Simulation summary

NaEr(SO4)2 (P21/m) by r2SCAN => first moment of the normalized sodium partial phonon density of states 166 1/cm, first moment of the normalized erbium partial phonon density of states 132 1/cm, first moment of the normalized sulfur partial phonon density of states 696 1/cm, first moment of the normalized oxygen partial phonon density of states 516 1/cm
LuTiO3 (Pnma) by r²SCAN+U => first moment of the normalized lutetium partial phonon density of states 122 1/cm, first moment of the normalized titanium partial phonon density of states 310 1/cm, first moment of the normalized oxygen partial phonon density of states 414 1/cm
ruthenium disulfide (RuS$_{2}$) (Pnnm, orthorhombic) by r2SCAN => first moment of the normalized ruthenium partial phonon density of states 219 1/cm, first moment of the normalized sulfur partial phonon density of states 341 1/cm
tin monosulfide (SnS) (P-1, triclinic) by r²SCAN+rVV10 => first moment of the normalized tin partial phonon density of states 89 1/cm, first moment of the normalized sulfur partial phonon density of states 198 1/cm